DFT results

| Compound | Space group | Case | Functional | Remark | Result |
|---|---|---|---|---|---|
| CdAuKSe2 | P-1, #2 | substitutional barium impurity at the potassium site, 1 of 6 replaced | mBEEF | doubtful: it includes the strain energy of another functional's geometry | energy of substitution -0.32 eV |
| MgCd2O3 | P-3m1 | - | r²SCAN | - | electron occupation of the 4d subshell per cadmium atom 9.9; normalized first moment of the occupied Cd 4d projected density of states about the VBM -6.69 eV; electron occupation of the 2p subshell per oxygen atom 5.4; normalized first moment of the occupied O 2p projected density of states about the VBM -2.01 eV |
| V3AgO8 | P2_1/m, #11 | conduction electrons | HSE06 with spin–orbit coupling | - | Seebeck coefficient at 600 K and a carrier concentration of 1e+18 cm⁻³ -740 uV/K; Seebeck coefficient at 600 K and a carrier concentration of 1e+19 cm⁻³ -542 uV/K; Seebeck coefficient at 600 K and a carrier concentration of 1e+20 cm⁻³ -343 uV/K; Seebeck coefficient at 600 K and a carrier concentration of 1e+21 cm⁻³ -142 uV/K |
| TiSi(111)/Si(001) interface with interstitial H | - | 0.56×10¹⁴ atoms/cm² | r²SCAN | an idealized interface; this method failed its lab check | ΔE_seg (bulk Si → interface) -1.99 eV; segregation energy E_seg from the TiSi interior -0.52 eV; n-SBH shift relative to the undoped interface -0.03 eV |
| orthorhombic La2TiO5(001)/cubic Ge(110) interface | - | - | r²SCAN+rVV10 | - | work of separation per unit area 1.48 J/m²; minimum atom–atom distance between film and substrate 1.91 Å; interface dipole Δ -1.80 eV |
| TaHfBa2O6 | P6_3/mmc, #194 | - | r²SCAN | - | net magnetization 0.00 μB/atom |
| Ru2Y3Ge3 | Cmcm, #63 | - | r²SCAN | - | shortest Ru–Ge distance 2.43 Å; shortest Y–Ge distance 2.94 Å |
| Ga2InBAs4 | P-4m2, #115 | - | MS1 | - | reciprocal of the direction-averaged inverse hole effective mass 0.104 m_0 |
| Na3CaMg3AlF14 | R-3m | - | r²SCAN | - | energy above the convex hull 0.0 meV per atom; E_coh 4.90 eV per atom; crystal density 3.05 g/cm³ |
| In2CuAgSe4 | I-4, #82 | at a pressure of 4 GPa | PET-OMAD-S+D3(BJ) (machine-learned potential) | without LO-TO splitting | highest phonon wavenumber at q = 0 (without LO–TO splitting) 244 cm⁻¹ |
| In3Pt12Zr | P4/mmm, #123 | - | r²SCAN | - | shortest Pt–In distance 2.82 Å; shortest Pt–Pt distance 2.82 Å; shortest Zr–Pt distance 2.82 Å |
| ThGeS | I4/mmm | electrons | r²SCAN with spin–orbit coupling | The undoped crystal's own electrons and holes change the coefficient by 10 μV/K or more up to 10²¹ per cm³ at 300 K, up to 10²¹ at 600 K and up to 10²¹ at 900 K, and the second set's often at heavier doping and lower temperature too. Those values, of which some even have their sign reversed, hang on the overlap, and on giving electrons and holes the same relaxation time. r2SCAN can close a real gap. HSE06 gives these bands no gap | Seebeck coefficient at 600 K and a carrier concentration of 1e+19 cm⁻³ 54 uV/K; Seebeck coefficient at 600 K and a carrier concentration of 1e+20 cm⁻³ 57 uV/K; Seebeck coefficient at 600 K and a carrier concentration of 1e+21 cm⁻³ 51 uV/K |
| C6H11BrN2O | P-1, #2 | - | r²SCAN with spin–orbit coupling | - | VB spin splitting 0.00 meV; spin-splitting parameter α of the valence band 0.00 eV Å; energy separation of the spin-split conduction bands 0.00 meV; spin-splitting coefficient αCB 0.00 eV Å |
| Ti3SiC | Cmcm, #63 | - | r²SCAN+SOC | - | cell volume per atom 13.5 A^3/atom |
| Ra2LaAg5S6 | C2/m | - | r²SCAN+rVV10 | - | energy above the convex hull 0.0 meV per atom; E_coh 4.22 eV per atom; crystal density 6.50 g/cm³; energy of formation including the spin-orbit interaction -1.231 eV per atom |
| C8H4O4Sn(20-1) | C2, #5 | outermost layer H (out of HC), subsurface HO (out of HCO), C, C (out of HCO), C (out of HC) and C, from the bulk band edges | r²SCAN+rVV10 | - | conduction band minimum below the vacuum level 3.62 eV |